* Gd2SCl4 [C2/c, No. 15]: r2SCAN meta-GGA Cv (T = 50 K) 57.4 J/(mol K), Cv (T = 100 K) 114.8 J/(mol K), Cv (T = 200 K) 154.0 J/(mol K), Cv (T = 298 K) 164.5 J/(mol K), Cv (T = 600 K) 172.2 J/(mol K), Cv (T = 1000 K) 173.6 J/(mol K)
* BaPtIn2Sn [I4mm, No. 107]: r2SCAN meta-GGA energy above the convex hull 0.0 meV atom⁻¹, energy of cohesion 3.89 eV per atom, N(E_F) 0.42 per eV per atom, bare Sommerfeld coefficient 5.00 mJ/(mol K²), density 8.35 g/cm3, formation energy per atom including spin-orbit coupling -0.727 eV per atom
* Lu5Zr3Co16 [P-4m2, No. 115]: r2SCAN, quasi-harmonic to first order, at constant pressure, with the electrons' part, if any constant-pressure heat capacity C_p at room temperature computed with the r2SCAN functional 588 J/(mol K)
* IrPtP [F-43m, No. 216]: r2SCAN meta-GGA energy above the convex hull 131 meV atom⁻¹, energy of cohesion 5.75 eV per atom, N(E_F) 0.64 per eV per atom, bare Sommerfeld coefficient 4.53 mJ/(mol K²), density 15.68 g/cm3, formation energy per atom including spin-orbit coupling -0.328 eV per atom
* Mg5MnSe6 [C2/m, No. 12]: r2SCAN meta-GGA 50 K vibrational entropy 35 J/(mol K), 100 K vibrational entropy 133 J/(mol K), 200 K vibrational entropy 296 J/(mol K), 298 K vibrational entropy 407 J/(mol K), 600 K vibrational entropy 610 J/(mol K), 1000 K vibrational entropy 762 J/(mol K)
* Fe4Rh [I4/m, No. 87]: r2SCAN meta-GGA energy above the convex hull 7 meV atom⁻¹, energy of cohesion 4.95 eV per atom, N(E_F) 0.44 per eV per atom, bare Sommerfeld coefficient 5.20 mJ/(mol K²), density 8.75 g/cm3
* CoB [Pnma]: r2SCAN meta-GGA energy above the convex hull 0.0 meV atom⁻¹, energy of cohesion 5.75 eV per atom, N(E_F) 0.11 per eV per atom, bare Sommerfeld coefficient 0.54 mJ/(mol K²), density 7.67 g/cm3; vs measured: Sommerfeld coefficient = 0.66 mJ/(mol K²), density = 7.25 g/cm³ (291 K)
* V2Se9 [C2/c, No. 15]: r2SCAN+rVV10 Cv (T = 50 K) 92 J/(mol K), Cv (T = 100 K) 174 J/(mol K), Cv (T = 200 K) 236 J/(mol K), Cv (T = 298 K) 256 J/(mol K), Cv (T = 600 K) 270 J/(mol K), Cv (T = 1000 K) 273 J/(mol K)